compound; space group; case; theory; remark; result
CuLaO3; Ama2; -; DFT-r2SCAN; -; "stiffness coefficient c11 293 GPa; stiffness coefficient c12 78.2 GPa; stiffness coefficient c13 91.3 GPa; stiffness coefficient c22 205 GPa; stiffness coefficient c23 85.7 GPa; stiffness coefficient c33 159 GPa"
InPd2Ti2; P4_2/mnm; -; DFT-r2SCAN; -; "occupation n_3d per Ti atom 2.8; Ti 3d-band center vs. EF (occupied states) -1.88 eV; occupation n_4d per Pd atom 9.2; Pd 4d-band center vs. EF (occupied states) -3.96 eV; occupation n_5s per In atom 1.2; In 5s-band center vs. EF (occupied states) -6.04 eV"
FrLuS2; -; (11-20) slab, about 8 Å thick (on the ordered crystal's own axes), with K for the outermost Fr; DFT-r2SCAN; -; ionization potential 4.72 eV
AuBi; P6_3/mmc; -; DFT-HSE06; -; theoretical band gap 0.00 eV
MnTe2O5; Pbcn; -; r²SCAN+U; -; net spin moment 0.00 μB/atom
amorphous Si24.8La10.9Al3.1O42.2N19; -; -; r²SCAN+rVV10; a learned potential made the glass; "mass density ρm 3.959 g cm⁻³; modulus of elasticity 95.486 GPa; average coordination number of the cations 4.872; average bond distance 2.039 angstrom; energy of formation from the elements -2.608 eV atom⁻¹"
S7Sc5; P-1; -; DFT-r2SCAN; -; theoretical band gap 0.00 eV
CeNa2O4Sr; P2/m; -; r²SCAN shifted to the HSE06 gap; -; "refractive index extrapolated to infinite wavelength 1.84; ion-clamped dielectric constant 3.39; n(589 nm) 1.88; Δn(λ → ∞) 0.167; birefringence (λ = 589 nm) 0.184; Vd 29"
amorphous Zr56Mg44 oxide; -; -; r²SCAN with HSE06's shift; a learned potential made the glass; "theoretical Tauc gap 5.368 eV; n at 633 nm 2.000"
Bi2IO4Y; P4/mmm; at 300 K; DFT-r2SCAN; -; "median speed of the phonons responsible for heat conduction along the easiest heat-flow direction 1.7 km s⁻¹; τ_median of heat carriers along the axis of largest κ 10 ps"
Na3DyCl6; P21/c; interstitial Na; r²SCAN+rVV10 with HSE06 band edges; further charges may be stable; "N_unpaired (q = +1) 0.00; N_unpaired (q = 0) 1"
MgRh on top of β-Ga2O3(010); -; -; r²SCAN with HSE06 band edges; this method failed its lab check; "electron barrier height 0.02 eV; hole barrier height 4.17 eV"